r2SCAN meta-GGA run on SrInAlTeSe3 (space group Aem2) finished: average electron effective mass = 0.28 m0
SCAN run on AlB2-type magnesium diboride (space group P6/mmm) finished: density of states within about 0.2 eV of the Fermi energy = 0.220 states/eV per atom, Fermi velocity averaged over the Fermi surface = 8.630 10⁵ m/s
GAM run on BaMg4In8 (space group C2/m), neutral In-on-Mg antisite (site 1 of 2), 26-atom cell, from the pure elements (remark: doubtful: it includes the strain energy of another functional's geometry) finished: E_f = 0.36 eV
HSE06 + spin-orbit coupling run on Ge3Te2Se (space group C2/m), p-type carriers finished: S (900 K, doping 1e+18 cm⁻³) = 135 uV/K, S (900 K, doping 1e+19 cm⁻³) = 268 uV/K, S (900 K, doping 1e+20 cm⁻³) = 214 uV/K, S (900 K, doping 1e+21 cm⁻³) = 92 uV/K
HSE06 hybrid DFT run on Pr4O3Br4 (space group Pmm2) (remark: 4f levels left out) finished: computed band gap Eg = 1.32 eV
r2SCAN+rVV10 run on cesium rubidium tungsten sulfide (CsRbWS4) (space group P2_1/m), at 300 K finished: lattice thermal conductivity along the a axis = 0.43 W/(m K), phonon thermal conductivity along b = 0.62 W/(m K), lattice thermal conductivity along the c axis = 0.42 W/(m K)
r2SCAN+rVV10 run on Sr8As5Te (space group I-4) finished: DOS at EF with SOC = 0.51 per eV per atom
DD-RSH-CAM run on cadmium zinc selenide (CdZn3Se4) (space group P-43m), selenium vacancy finished: (0/2+) charge transition level above the VBM = 1.63 eV, (0/2+) charge transition level below the CBM = 1.07 eV
r2SCAN meta-GGA run on IrSbS (space group P2_1/c) finished: elastic stiffness C44 = 80.2 GPa, elastic stiffness C55 = 66.5 GPa, elastic stiffness C66 = 93.7 GPa, elastic stiffness C15 = 20.9 GPa, elastic stiffness C25 = -8.6 GPa, elastic stiffness C35 = 1.7 GPa
r2SCAN meta-GGA run on zircon-type europium orthovanadate finished: computed smallest valence-to-conduction band separation at the same k-point = 0.52 eV
PET-OMat-S (machine-learned potential) run on cadmium mercury beryllium telluride (CdHgBe2Te4) (space group P3m1) finished: ΔHf = -0.24 eV/atom
r2SCAN+rVV10 run on trigonal Ta2N(11-2-1) on a tetragonal CdSnAs2(110) substrate (remark: this method failed a lab check: work of separation) finished: work of separation = 2.39 J/m²
r2SCAN+rVV10 run on cubic PbTe(100) on a trigonal SrMg2N2(0001) substrate finished: work of separation = 0.706 J/m², shortest interfacial contact distance = 2.42 angstrom, interfacial dipole shift = 1.24 eV
r2SCAN+rVV10 run on intermetallic LiLaBi (space group P6_3/mmc) finished: real permittivity ε′ at 633 nm = 12, imaginary part of the dielectric constant at a wavelength of 633 nm = 7.1
r2SCAN meta-GGA run on scandium manganese copper carbide (Sc2MnCuC) (space group P4/mmm) finished: Sc 3d contribution to N(EF) in states per eV per Sc atom = 0.47, Mn 3d contribution to N(EF) in states per eV per Mn atom = 0.24, Cu 3d contribution to N(EF) in states per eV per Cu atom = 0.10, C 2p contribution to N(EF) in states per eV per C atom = 0.051
HSE06 hybrid DFT run on intermetallic Pd4Au3Al (space group I4/mmm), (100) surface, 6.1 Å film (remark: doubtful: it includes the strain energy of another functional's geometry) finished: specific surface energy = 1.27 J/m²
r2SCAN+rVV10 run on potassium scandium uranium selenide (K3Sc2USe6) (space group C2/m) finished: hull distance = 13 meV atom⁻¹, E_coh per atom = 4.58 eV/atom, ρ_calc = 4.66 g/cm^3
r2SCAN+rVV10 with HSE06 band edges run on cubic YRh2(111) on trigonal SrMg2N2(0001) (remark: this method failed a lab check: a barrier's change between two metals on one substrate) finished: φBn = 1.40 eV, φBp = 1.55 eV
HSE06 hybrid DFT run on Ra2Bi2O7 (space group Imma) finished: computed band gap Eg = 1.27 eV
vdW-DF2 run on Na2SrSbH (space group P4/mmm) finished: softest optical mode frequency at q = 0 (negative if unstable) = 53.55 cm-1
r2SCAN meta-GGA run on MgPd5P (space group P4/mmm) finished: Pd 4d contribution to N(EF) in states per eV per Pd atom = 0.15, P 3p contribution to N(EF) in states per eV per P atom = 0.32
r2SCAN meta-GGA run on rock-salt zirconium carbide finished: square root of the Fermi-surface average of v_F² = 6.52 10⁵ m/s, plasma frequency ωp along a = 3.30 eV, plasma frequency along the b axis = 3.30 eV, plasma frequency along the c axis = 3.30 eV
r2SCAN+rVV10 run on C12H6N4O2S2 (space group P2_1/c) finished: hull distance = 347 meV atom⁻¹, E_coh per atom = 5.26 eV/atom, ρ_calc = 1.74 g/cm^3
r2SCAN meta-GGA run on FrTe2O6 (space group R-3m) finished: average Fr Bader charge = 0.92 e, average Te Bader charge = 3.24 e, average O Bader charge = -1.23 e
r2SCAN meta-GGA run on intermetallic PtZnBi (space group F-43m) (remark: metallic, and in good metals electrons carry most of the heat) finished: B/G ratio = 4.59, longitudinal acoustic velocity = 3.35 km s⁻¹, vt = 1.37 km s⁻¹, mean sound speed = 1.56 km s⁻¹, Debye temperature TD = 167 K, κ_min = 0.44 W/(m K)
r2SCAN meta-GGA run on gallium aluminum fluoride (GaAlF6) (space group R-3), (11-20) surface, top layer a half layer of F, then a half layer of F and F finished: energy of occupied surface states above the valence band maximum = 2.05 eV, isotropic part of the surface stress tensor (positive for tension) = -0.2 N/m
r2SCAN shifted to the HSE06 gap run on HZO (space group I4_1/a) finished: optical absorption edge at 1 μm⁻¹ (direct transitions only) = 6.06 eV, computed absorption threshold measured from the band-gap energy = 0.08 eV, optical absorption edge at 10 μm⁻¹ (direct transitions only) = 6.27 eV, direct absorption coefficient at 589 nm = 0.00 per μm, maximum theoretical PV efficiency for a 0.5-micrometer-thick absorber (direct absorption only) = 0.0 %
PET-OMAD-S (machine-learned potential) run on mercury gallium lead chloride (HgGa2PbCl4) (space group C2/m) finished: ΔHf = -0.73 eV/atom
r2SCAN meta-GGA run on potassium lanthanum fluoride (space group Pnma) finished: hull distance = 0.0 meV atom⁻¹, E_coh per atom = 5.41 eV/atom, ρ_calc = 4.45 g/cm^3
DFT (PBEsol) run on intermetallic Pt5Tl (space group Cmmm) (remark: without LO-TO splitting) finished: ω_max(Γ) = 173 cm-1
r2SCAN meta-GGA run on niobium platinum nitride (Nb3PtN) (space group Cmcm) finished: n(Nb 4d) per atom summed over filled states = 4.0, centre of gravity of the occupied Nb 4d states with respect to the Fermi energy = -2.84 eV, n(Pt 5d) per atom summed over filled states = 8.8, centre of gravity of the occupied Pt 5d states with respect to the Fermi energy = -4.22 eV, n(N 2p) per atom summed over filled states = 4.0, centre of gravity of the occupied N 2p states with respect to the Fermi energy = -6.20 eV
r2SCAN with HSE06 band edges run on quartz-type gallium phosphate, nitrogen at the oxygen position, site 6c at 0.13 0.73 0.8, in the growth that favours it most finished: ΔHf (EF = E_VBM + Eg/2) = 2.55 eV